First-principles data

Within DFT-r2SCAN, Zr5PdSb3 (P63/mcm) is found to have a net moment per formula unit of 0.00 μB. hexagonal Fe2SnSi (P-6m2) was studied in DFT-PBEsol (remark: another spin order may be lower), where its net moment per formula unit equals 2.27 μB. Within DFT-PBEsol, orthorhombic HgSnBi2 (Pmmn) is found to have a net moment per formula unit of 0.00 μB. Within r²SCAN+rVV10, tetragonal Ba2Sb (I4/mmm) (remark: the magnetic order is undecided) is found to have a net moment per formula unit of 0.00 μB. L12 lanthanum tristannide was studied in DFT-r2SCAN, where its net moment per formula unit equals 0.00 μB. Within DFT-PBE, tetragonal Li3CuMn2S4 (I-42m) is found to have a net moment per formula unit of 0.00 μB. orthorhombic Gd3Pd4As2P2 (Pmmm) was studied in PBE+U (remark: another spin order may be lower), where its net moment per formula unit equals 21.64 μB. orthorhombic Cs2MnCrO4 (C222_1) was studied in DFT-PBE, where its net moment per formula unit equals 3.00 μB. Within PBE+U, 2H-barium manganite (P6_3/mmc) is found to have a net moment per formula unit of 0.00 μB. Within r²SCAN+D3(BJ), orthorhombic copper(II) fluoride (CuF2) (Cmce) (remark: another spin order may be lower) is found to have a net moment per formula unit of 1.00 μB. Within DFT-r2SCAN, tetragonal Ni4Ir3 (I4/mmm) (remark: the magnetic order is undecided) is found to have a net moment per formula unit of 0.00 μB. stannite-type copper cobalt tin sulfide was studied in DFT-PBEsol (remark: not the ground state), where its net moment per formula unit equals 2.61 μB. Within DFT-r2SCAN, trigonal ThZnSi2 (P-3m1) is found to have a net moment per formula unit of 0.00 μB. LTT La2NiO4 was studied in DFT-r2SCAN, where its net moment per formula unit equals 0.00 μB. Hf4InPb2N2 (P63/mmc) was studied in DFT-r2SCAN, where its net moment per formula unit equals 0.00 μB. NaBaO (P4/nmm) was studied in DFT-r2SCAN, where its net moment per formula unit equals 0.00 μB. Within HSE06+D3, triclinic PdZrCl6 (P-1) is found to have a net moment per formula unit of 0.00 μB. cubic CoPtBe2 (Fm-3m) was studied in DFT-r2SCAN, where its net moment per formula unit equals 0.00 μB. tetragonal Ti8Bi (I4/mmm) was studied in DFT-r2SCAN, where its net moment per formula unit equals 0.00 μB. Li3PuO4 (I4/mmm) was studied in DFT-r2SCAN, where its net moment per formula unit equals 0.00 μB. monoclinic Ti8MoC6Sb2 (Cm) was studied in DFT-r2SCAN, where its net moment per formula unit equals 0.00 μB. Within DFT-r2SCAN, Mn3RhH (Ama2) is found to have a net moment per formula unit of 0.00 μB. Within optB86b-vdW, trigonal BaBi2Sb (P3_121) is found to have a net moment per formula unit of 0.00 μB. hexagonal NdCuSi (P6_3/mmc) was studied in DFT-r2SCAN (remark: other calculations of this phase find no net moment), where its net moment per formula unit equals 3.08 μB.